DFT results

r2SCAN predicts that trigonal O6 Pt1 Te1 Zn1 (P3̄1c, no. 163) (300 K) has a frequency below which phonons contribute 50% of κ_L in 100 nm grains of 88 cm⁻¹ and a frequency below which phonons contribute 90% of κ_L in 100 nm grains of 254 cm⁻¹.
r2SCAN predicts that monoclinic Mg2 O8 Pd3 (C2/m, no. 12) (300 K) has a frequency below which phonons contribute 50% of κ_L in 100 nm grains of 111 cm⁻¹ and a frequency below which phonons contribute 90% of κ_L in 100 nm grains of 227 cm⁻¹.
r2SCAN gives LiCaAlN2 (P21/c) (at 300 K) a frequency below which phonons contribute 50% of κ_L in 100 nm grains of 122 cm⁻¹ and a frequency below which phonons contribute 90% of κ_L in 100 nm grains of 272 cm⁻¹.
r2SCAN predicts that monoclinic Li1 O12 P4 Sm1 (C2/c, no. 15) (300 K) has a frequency below which phonons contribute 50% of κ_L in 100 nm grains of 62 cm⁻¹ and a frequency below which phonons contribute 90% of κ_L in 100 nm grains of 288 cm⁻¹.
r2SCAN predicts that orthorhombic calcium tartrate (CaH₄C₄O₆) (C222₁, no. 20) (300 K) has a frequency below which phonons contribute 50% of κ_L in 100 nm grains of 70 cm⁻¹.
r2SCAN predicts that orthorhombic Ag1 Mn1 S4 Sn1 (Imma, no. 74) (600 K) has a frequency below which phonons contribute 50% of κ_L in 100 nm grains of 41 cm⁻¹ and a frequency below which phonons contribute 90% of κ_L in 100 nm grains of 210 cm⁻¹.
r2SCAN gives VPt (P4/mmm) (at 300 K) a frequency below which phonons contribute 50% of κ_L in 100 nm grains of 117 cm⁻¹ and a frequency below which phonons contribute 90% of κ_L in 100 nm grains of 205 cm⁻¹.
r2SCAN predicts that YWN3 (P21/m) (at 600 K) has a frequency below which phonons contribute 50% of κ_L in 100 nm grains of 86 cm⁻¹ and a frequency below which phonons contribute 90% of κ_L in 100 nm grains of 410 cm⁻¹.
r2SCAN gives orthorhombic Pt1 Sb1 Si1 (Pbca, no. 61) (300 K) a frequency below which phonons contribute 50% of κ_L in 100 nm grains of 73 cm⁻¹ and a frequency below which phonons contribute 90% of κ_L in 100 nm grains of 122 cm⁻¹.
r2SCAN+U predicts that rhombohedral Mg3 Mn1 Ni3 O8 (R3̄m, no. 166) (300 K) has a frequency below which phonons contribute 50% of κ_L in 100 nm grains of 124 cm⁻¹ and a frequency below which phonons contribute 90% of κ_L in 100 nm grains of 337 cm⁻¹.
r2SCAN predicts that Cu3NbTeSe3 (R3m) (at 600 K) has a frequency below which phonons contribute 50% of κ_L in 100 nm grains of 42 cm⁻¹ and a frequency below which phonons contribute 90% of κ_L in 100 nm grains of 75 cm⁻¹.
r2SCAN gives tetragonal Ba2 N2 Zn1 (I4/mmm, no. 139) (300 K) a frequency below which phonons contribute 50% of κ_L in 100 nm grains of 72 cm⁻¹ and a frequency below which phonons contribute 90% of κ_L in 100 nm grains of 275 cm⁻¹.
r2SCAN gives triclinic Ag1 O6 Y3 (P1̄, no. 2) (300 K) a frequency below which phonons contribute 50% of κ_L in 100 nm grains of 97 cm⁻¹ and a frequency below which phonons contribute 90% of κ_L in 100 nm grains of 256 cm⁻¹.
r2SCAN gives monoclinic As2 Gd5 I1 O10 (C2/m, no. 12) (300 K) a frequency below which phonons contribute 50% of κ_L in 100 nm grains of 66 cm⁻¹ and a frequency below which phonons contribute 90% of κ_L in 100 nm grains of 362 cm⁻¹.
r2SCAN+U gives BaVAs2O8 (P21/c) (at 600 K) a frequency below which phonons contribute 50% of κ_L in 100 nm grains of 41 cm⁻¹ and a frequency below which phonons contribute 90% of κ_L in 100 nm grains of 362 cm⁻¹.
r2SCAN gives trigonal Ag2 S6 Sc2 Zr1 (P3̄1m, no. 162) (300 K) a frequency below which phonons contribute 50% of κ_L in 100 nm grains of 148 cm⁻¹ and a frequency below which phonons contribute 90% of κ_L in 100 nm grains of 292 cm⁻¹.
r2SCAN gives CaAlSiN3 (P21) (at 300 K) a frequency below which phonons contribute 50% of κ_L in 100 nm grains of 133 cm⁻¹ and a frequency below which phonons contribute 90% of κ_L in 100 nm grains of 417 cm⁻¹.
r2SCAN+rVV10 gives Ag3Bi3MnSe8 (R-3m) (at 300 K) a frequency below which phonons contribute 50% of κ_L in 100 nm grains of 40 cm⁻¹ and a frequency below which phonons contribute 90% of κ_L in 100 nm grains of 117 cm⁻¹.
r2SCAN predicts that monoclinic As1 Mg1 P1 Si1 (Cc, no. 9) (300 K) has a frequency below which phonons contribute 50% of κ_L in 100 nm grains of 83 cm⁻¹ and a frequency below which phonons contribute 90% of κ_L in 100 nm grains of 178 cm⁻¹.
r2SCAN predicts that ZnGaAlSe4 (I-4) (at 600 K) has a frequency below which phonons contribute 50% of κ_L in 100 nm grains of 49 cm⁻¹ and a frequency below which phonons contribute 90% of κ_L in 100 nm grains of 95 cm⁻¹.